Within HSE03+SOC, LiAg2SO4F [P-42m, #111] is found to have a unit-cell volume (9 atoms) of 118.9 Å³.
Within SG4, MgHgSn2Sb4 [I-4, #82] is found to have a conventional cell volume of 1641 Å³ and a number of formula units Z of 6.
Within optB88-vdW, ZrP2 (zirconium diphosphide) [P6/mmm, #191] is found to have a unit cell volume of 50.47 Å³ and a number of formula units Z of 1.
Within MACE-MPA-0 (machine-learned potential), Sc2AlN3 [Immm, #71] is found to have a volume of the conventional unit cell (12 atoms) of 126.1 Å³.